Q: What does r2SCAN+rVV10 give for Zr2MnK2Se6 (C2/m)?
A: The maximum sphere-projected spin moment is 4.41 μ_B.

Task: estimate the r²SCAN result for InSr6Ba2 (Pm).
Answer: maximum sphere-projected spin moment 0.11 μ_B

Task: estimate the r2SCAN+U result for MnCs3O3 (P-1).
Answer: maximum sphere-projected spin moment 3.14 μ_B

Task: estimate the r²SCAN result for Mn3Ir4Ga (Pmmm).
Answer: maximum sphere-projected spin moment 3.78 μ_B

Q: What does r2SCAN+U give for UInSr2O6 (P2_1/c)?
A: The maximum sphere-projected spin moment is 0.89 μ_B, the avg. spin splitting (VBM − 1 eV to VBM) is 0.000 eV, the average spin splitting within 1 eV above the conduction band minimum is 0.006 eV and the energy of the most stable non-altermagnetic spin configuration with respect to the most stable altermagnetic one is -0.1 meV per magnetic atom.

Q: What does r2SCAN+U give for tetragonal spinel Mn2CdO4?
A: The maximum sphere-projected spin moment is 3.35 μ_B, the avg. spin splitting (VBM − 1 eV to VBM) is 0.090 eV and the average spin splitting within 1 eV above the conduction band minimum is 0.016 eV.

Task: estimate the r2SCAN+rVV10 result for SnCrKSe4 (Pm).
Answer: maximum sphere-projected spin moment 2.90 μ_B